DFT results

According to DFT-r2SCAN, Pb₂CdF₆ [P31c] has a density of 7.90 g/cm^3, a ΔE vs. competing phases of 28 meV per atom and a cohesive energy of 3.84 eV/atom.

According to DFT-PBEsol, Cu₂ZrP₂ [P-3m1] (-2.4% uniaxial strain along [0001]) has a volume of 14.8 Å^3/atom.

At the r2SCAN+U level, V₅OF₈ [Immm] shows a density of 4.00 g/cm^3 and a ΔE vs. competing phases of 59 meV per atom.

According to PBE+D3(BJ), Sb₄S₂TeSeI₄ [Pm] (2 + 2 superlattice) has a density of 5.691 g/cm^3, an average distance from each atom to its closest neighbor of 2.792 Å, a lattice constant a of 8.649 Å, a lattice parameter b of 4.110 Å, a lattice constant c of 20.77 Å and a β (conventional cell) of 90.04 deg.

According to DFT-r2SCAN, Rb2BeSiO4 [Cmc21] has a density of 3.83 g/cm^3, a ΔE vs. competing phases of -14 meV per atom and a cohesive energy of 5.30 eV/atom.

At the DFT-PBE level, ZnSiN₂ (zinc silicon nitride) [P3m1] (+2% biaxial strain in the (11-20) plane) shows a computed band-gap energy of 0.40 eV.

At the DFT-PBE level, MgCd₂Mn₃Te₆ [P4/mmm] (at 2 GPa) shows a net magnetic moment μ of 1.15 μB/atom.

According to DFT-r2SCAN, TaOsGe [Pnma] has a volume of 15.5 Å^3/atom.

At the DFT-PBEsol level, the (110) surface of Mn2V2O7 [C2/m] (5.0 Å film) shows a surface ionisation energy of 5.83 eV. In experiments on Mn2V2O7 (phase not stated), the surface ionisation energy is 5.5 eV (film, UPS).

According to PET-OMAD-S (machine-learned potential), InGaAsP₃ [P3m1] has a softest optical mode frequency at q = 0 (negative if unstable) of 58.30 1/cm.

According to DFT (LDA), NaInO₂ (sodium indate) [R-3m] (+0.5% uniaxial strain along [0001]) has an electron effective mass m* of 0.28 m_0.

At the r2SCAN level, Zn-doped GaSb (10^18.87 cm⁻³) grown at 400 °C with an anion share of 0.5 shows a log₁₀ of the free-hole density n_h in cm⁻³ of 18.87, a base-10 logarithm of the equilibrium solubility in cm⁻³ of 20.52 and a dopant supersaturation of -0.642 eV.